Crystal & Space group & Method & Remark & Magnetic moment per formula unit [μB] \\
\hline
PdTeBr & P2$_{1}$/m & r2SCAN+rVV10 & - & 0.00 \\
TlDySe$_{2}$ & R$\bar{3}$m & GGA-PBEsol & other calculations of this phase find no net moment & 4.92 \\
In$_{8}$NiMg$_{2}$ & P4/mmm & r²SCAN & - & 0.00 \\
SrPbAl4O2(BO3)4 & R-3 & r²SCAN & - & 0.00 \\
rhombohedral Bi2Te3 & R-3m & optB88-vdW & - & 0.00 \\
EuOF & R-3m & HISS & other calculations of this phase find no net moment & 6.0 \\
CaSr$_{6}$H$_{12}$Br$_{2}$ & P$\bar{6}$ & GGA-PBEsol & - & 0.00 \\
Sr4HfTi3O12 & P4/mnc & HSE & - & 0.00 \\
CaO$_{3}$ & Aea2 & r²SCAN & - & 0.00 \\
PdPtFe$_{2}$ & P4/mmm & optB86b-vdW & - & 6.41 \\
Lu2Co3OsSi4 & P-4m2 & r²SCAN & - & 0.00 \\
Fe$_{4}$ZnCuO$_{8}$ & F$\bar{4}$3m & r2SCAN+U & - & 0.00 \\
TiBaCsF$_{6}$ & Imma & r2SCAN+U & - & 1.00 \\
AsSe$_{2}$ & C2/m & r²SCAN & - & 0.00 \\
CeS$_{2}$Br$_{2}$ & C2/m & r2SCAN+rVV10 & - & 0.00 \\
Ti4Sb2N & I4/mmm & r²SCAN & - & 0.35 \\
Li2FeO4 & I-4 & GGA-PBE & - & 0.00 \\
V$_{2}$SSe$_{3}$ & P3m1 & LDA & another spin order may be lower & 1.00 \\
BaMn2NP & Cmcm & GGA-PBEsol & not the ground state & 2.50 \\
Tl2GeI4 & Pbam & r2SCAN+rVV10 & - & 0.00 \\
Al$_{4}$La$_{3}$BaO$_{12}$ & Im$\bar{3}$m & r²SCAN & the magnetic order is undecided & 0.97 \\
Ba2NiP & Cmcm & r²SCAN & - & 0.00 \\
PbNi$_{7}$ & P$\bar{6}$m2 & AM05 & another spin order may be lower & 2.5 \\
Ni$_{2}$PdFe$_{3}$ & C2/m & r²SCAN & another spin order may be lower & 10.27 \\